First-principles data

Q: What does r²SCAN give for SrZnOS [P6<sub>3</sub>mc, #186]?
A: The n<sub>o</sub> is 2.152 and the refractive index for light polarized along the c axis is 1.975.

Q: What does PET-OMat-S (machine-learned potential) give for LaNiSn [P6<sub>3</sub>/mmc, #194]?
A: The V/N is 24.1 Å^3/atom.

Q: What does r2SCAN+U+rVV10 give for Cs<sub>2</sub>Tl<sub>2</sub>MnCl<sub>6</sub> [C2/m, #12]?
A: The saturation magnetization is 0.16 T.

Task: estimate the r2SCAN+rVV10 result for C<sub>25</sub>H<sub>35</sub>NO<sub>4</sub> [P1, #1].
Answer: b-axis electron effective mass 4.6 m0

Q: What does r²SCAN give for TaRhPt<sub>2</sub> [I4/mmm, #139]?
A: The EFG V<sub>zz</sub> (Ta) is -7.71 ×10²¹ V/m², the asymmetry parameter of the electric field gradient at Ta is 0.00, the Ta quadrupolar coupling magnitude is 591 MHz, the highest pure quadrupole resonance frequency of tantalum is 127 MHz, the EFG V<sub>zz</sub> (Rh) is -11.1 ×10²¹ V/m² and the asymmetry parameter of the electric field gradient at Rh is 0.00.

Q: What does r²SCAN give for the SrAuAs(10-12) surface [P6<sub>3</sub>/mmc, #194]?
A: The vacuum work function is 3.31 eV.

Task: estimate the r2SCAN+rVV10 result for CaInI<sub>4</sub> [C2/m, #12].
Answer: Ca–I nearest-neighbor distance 3.10 Å and In–I nearest-neighbor distance 3.12 Å

Task: estimate the r²SCAN result for Na<sub>2</sub>ZnSiO<sub>4</sub> [Pc, #7] (remark: signs depend on the cell's orientation).
Answer: d11 coefficient -12.3 pC/N, d12 coefficient -1.1 pC/N, d13 coefficient 11.2 pC/N, d15 coefficient 1.1 pC/N, d24 coefficient -0.9 pC/N and d26 coefficient 13.6 pC/N

Task: estimate the GGA-PBEsol result for Co<sub>3</sub>Pd<sub>5</sub> [P4/mmm, #123] ((001) in-plane biaxial strain of -3%).
Answer: cell length a 2.586 Å, lattice constant c 15.34 Å, crystallographic density D<sub>x</sub> 11.48 g/cm^3, mean nearest-neighbour distance 2.584 Å, shortest Pd–X distance (X in the first shell) 2.582 Å and longest Pd bond length in the first coordination shell 2.807 Å

Task: estimate the r²SCAN result for amorphous Fe64Ni21B15 (remark: a learned potential made the glass).
Answer: phonon heat capacity C<sub>v</sub>(500 K) in the harmonic approximation 0.479 J/g·K and phonon heat capacity C<sub>v</sub>(600 K) in the harmonic approximation 0.486 J/g·K

Task: estimate the r2SCAN+rVV10 result for Ta2PdSe4S2 [C2/m].
Answer: shear modulus 23.2 GPa, E 59.2 GPa, Poisson's ratio (μ) 0.28, crystallographic density D<sub>x</sub> 7.37 g/cm^3, bulk modulus −V(∂P/∂V) 34.4 GPa and universal anisotropy index A^U 4.3

Q: What does r2SCAN+rVV10 give for RbAgS [P6<sub>3</sub>/mmc, #194]?
A: The Ag–S nearest-neighbor distance is 2.52 Å and the Rb–Ag nearest-neighbor distance is 3.47 Å.

Task: estimate the GW (G0W0 from r2SCAN) result for orthorhombic SiS<sub>2</sub> [Ibam, #72].
Answer: calculated VBM–CBM gap 4.92 eV

Q: What does r2SCAN+rVV10 with HSE06 band edges give for V on Mg's site in wurtzite MgSe [P63mc]?
A: The emission linewidth at 300 K for hole capture by the 0 charge state is 0.40 eV.

Q: What does r²SCAN give for In<sub>4</sub>Sn<sub>5</sub> [C2/m, #12]?
A: The stiffness matrix element C<sub>11</sub> is 77.1 GPa, the stiffness matrix element C<sub>12</sub> is 63.3 GPa, the stiffness matrix element C<sub>13</sub> is -0.6 GPa, the stiffness matrix element C<sub>22</sub> is 78.6 GPa, the stiffness matrix element C<sub>23</sub> is 12.0 GPa and the stiffness matrix element C<sub>33</sub> is 120 GPa.

Task: estimate the r²SCAN result for RbSnIO6 [P6322] (at 600 K).
Answer: lattice thermal conductivity κ<sub>L</sub> in the a direction 3.1 W/mK, b-axis lattice thermal conductivity 3.1 W/mK and lattice thermal conductivity along the c axis 0.63 W/mK

Q: What does r²SCAN give for Pd<sub>5</sub>Cu<sub>2</sub>Ga [Pbam, #55]?
A: The real part of the dielectric function at 633 nm is -8.1 and the dielectric loss factor ε″ at 633 nm wavelength is 17.

Q: What does HSE give for the B<sub>Ga</sub> defect in amorphous indium-gallium-zinc-oxygen (14.3 at.% In, 14.3 at.% Ga, 14.3 at.% Zn and 57.1 at.% O) (remark: this method missed its lab check; a learned potential made the glass; only 3 of 6 sites gave a value)?
A: The std. dev. over sites, vertical level vs. VBM, +1 → 0 is 0.20 eV.

Q: What does r²SCAN give for TaV<sub>2</sub>Mo [P4/mmm, #123]?
A: The DOS at the Fermi level is 1.17 per eV per atom.

Q: What does r2SCAN+U give for SrCoO<sub>3</sub> [Pna2<sub>1</sub>, #33]?
A: The energy above the hull (EAH) is 1 meV per atom and the crystallographic density D<sub>x</sub> is 5.31 g/cm^3.
Measurements on SrCoO3 (perovskite, Pm-3m) find a density of 5.605 g/cm³ (from unit-cell volume).

Q: What does r²SCAN give for Li2CaSiS4 [I-42m]?
A: The V/N is 19.3 Å^3/atom.

Task: estimate the r²SCAN result for Sr<sub>3</sub>ZnSb<sub>2</sub>O<sub>9</sub> [P-3m1, #164].
Answer: crystallographic density D<sub>x</sub> 6.18 g/cm^3, energy relative to competing phases 21 meV per atom and energy of cohesion 4.82 eV per atom

Q: What does r2SCAN + spin-orbit coupling give for K<sub>3</sub>CuS<sub>2</sub> [R-3c, #167]?
A: The valence-band spin-splitting energy is 0.00 meV, the valence-band spin-splitting constant is 0.00 eV Å, the conduction-band spin splitting Δ<sub>c</sub> is 0.00 meV and the linear spin-splitting coefficient of the conduction band is 0.00 eV Å.

Task: estimate the HSE result for C<sub>30</sub>H<sub>20</sub>Cu<sub>4</sub>N<sub>2</sub>O<sub>16</sub> [P-1, #2].
Answer: maximum absolute site-projected moment within Cu spheres 0.77 Bohr magnetons